compound; space group; method; remark; result
trigonal SnSTe; P3m1; rev-vdW-DF2; -; "unit cell volume 163.7 Å³; number of atoms in the cell 6"
tetragonal AgGa2Ge; P4/mmm; PET-OMat-S (machine-learned potential); doubtful: it relaxed to a cell whose proportions differ from the given one's by over 8%; unit cell volume (Z = 1) 76.13 Å³
monoclinic ordered PbTe0.25Se0.75; C2/m; DFT-PBEsol; doubtful: it relaxed to a cell whose proportions differ from the given one's by over 8%; "unit cell volume 472.2 Å³; number of atoms in the cell 16"
triclinic CsTlAs2F12; P-1; DFT-PBE; -; unit cell volume (Z = 1) 284.7 Å³
In5Ga2P5As2; Imm2; DFT-r2SCAN; -; unit cell volume (Z = 2) 695.1 Å³
trigonal Co3Pd; P-3m1; PET-OMat-S (machine-learned potential); -; unit cell volume (Z = 4) 194.4 Å³
trigonal ordered In0.5Ga0.5As; P3m1; DFT-PBEsol; -; "unit cell volume 101.8 Å³; number of atoms in the cell 4"
cubic cesium lead tribromide; Pm-3m; DFT-PBE; -; "unit cell volume 216.6 Å³; number of formula units Z 1"